DFT results

Calculations on cubic Nb6MoPt in Pm-3 with vdW-DF-cx yield a volume of the unit cell (8 atoms) of 136.7 Å³.